Calculated properties

[r²SCAN+rVV10] tetragonal Ca₄P₂Te (I4̄2d, No. 122): total magnetic moment = 0.00 μB per formula unit
[PBE+U] CuAlSb4O12 (P2/m): total magnetic moment = 0.17 μB per formula unit
[HSE06] Hf4Fe3Ir (P4/mmm) (remark: another spin order may be lower): total magnetic moment = 4.54 μB per formula unit
[HSE06] orthorhombic Na₄Ag₂Se₃ (Immm, No. 71): total magnetic moment = 0.00 μB per formula unit
[r²SCAN+rVV10] VSn2S2Se4 (P3m1) (remark: another spin order may be lower): total magnetic moment = 1.01 μB per formula unit
[PBEsol] monoclinic TaMoB₂ (C2/m, No. 12): total magnetic moment = 0.00 μB per formula unit
[PBE+D3] cubic GdIn₃ (Pm3̄m, No. 221) (remark: in its own antiferromagnetic order): total magnetic moment = 0.00 μB per formula unit
[r2SCAN] Na7Ti16O32 (I-42m) (remark: the magnetic order is undecided): total magnetic moment = 2.87 μB per formula unit
[r2SCAN] monoclinic magnesium thiochromite (C2/m, No. 12): total magnetic moment = 0.00 μB per formula unit
[r2SCAN] MnFeGa (P63/mmc): total magnetic moment = 5.84 μB per formula unit
[r2SCAN] tetragonal Nb₅SiSb₂ (I4/mcm, No. 140): total magnetic moment = 0.00 μB per formula unit
[r2SCAN] triclinic EuGa₂H₈ (P1̄, No. 2): total magnetic moment = 7.00 μB per formula unit
[HSE06] Nb3As2Se5 (I-43m): total magnetic moment = 0.00 μB per formula unit
[r²SCAN+D4] BiCl3 (Cmcm): total magnetic moment = 0.00 μB per formula unit
[r2SCAN] cubic MnAuGe (F4̄3m, No. 216): total magnetic moment = 4.16 μB per formula unit
[PBEsol] monoclinic Co₃Pt₃Cu (Cm, No. 8) (remark: another spin order may be lower): total magnetic moment = 6.36 μB per formula unit